{"formula": "Fr4Mg2TeSe3", "sg": "Cm", "xc": "r²SCAN", "mean distance from the Te site to its 2 nearest neighbours [Å]": 2.841}